Crystal  Symmetry  Case  Functional  Remark  Result
TlCuUS3  Cmcm, No. 63  -  r2SCAN  -  distance to the convex hull 0.0 meV atom⁻¹; cohesion energy 4.57 eV per atom; D_calc 6.90 g/cm3; spin-orbit-corrected formation energy per atom -1.164 eV per atom
SrTiSiO5  C2/c, No. 15  Ti-site Nb (Nb_Ti)  r²SCAN with HSE06 band edges  further charges may be stable  (+/0) defect level above the top of the valence band 3.59 eV
HfSiO4 glass  -  Ni in an interstitial position (Ni_i), averaged over sites  r2SCAN  the same calculation in HSE06 failed its lab check; a learned potential made the glass  (3+/2+) defect level above the top of the valence band -0.46 eV; (2+/+) defect level above the top of the valence band 2.16 eV; (+/0) defect level above the top of the valence band 3.34 eV
Ba2IrZnO6  Fm-3m  at 3 GPa  r2SCAN  not the ground state; without LO-TO splitting  highest Γ-point phonon frequency 750 cm-1
CsYbO2  R-3m, No. 166  -  mBJ  4f levels left out  calculated minimum direct energy gap 3.639 eV
Y3Pd2Au  P21/m, No. 11  -  r2SCAN  -  unscreened free-electron (Drude) plasma energy 3.00 eV; smallest principal value of unscreened ħω_p 2.48 eV; lowest plasmon energy 11.78 eV; LSPR quality factor −ε′/ε″ (λ = 633 nm) 0.33; αs (opaque sample) 41 %; luminous transmittance of a 10 nm thick film 36 %
monoclinic Sr2SiO4  -  Sr-site Li (Li_Sr), Wyckoff 4e, fractional coordinates (0.31, 0.16, 0.08), defect formation energy minimized over allowed chemical potentials  r²SCAN with HSE06 band edges  further charges may be stable  E_f(q = +1, EF = E_VBM) 1.43 eV; E_f(q = 0, EF = E_VBM) 1.42 eV; E_f(q = -1, EF = E_VBM) 2.88 eV
BaLa2Si2S2  R-3m, No. 166  spin-orbit: if heavy  r2SCAN  -  300 K resistivity of 8-nm-wide square nanowires from r2SCAN, corrected for spin-orbit interaction where applicable 40.6 μΩ cm